First-principles data

[r2SCAN] Ni in place of Co at the interface of CoSi2(001) on Si(001), sevenfold, 0.84×10¹⁴ per cm² (remark: an idealized interface; this method failed its lab check): change in n-type Schottky barrier height (doped − undoped) = -0.02 eV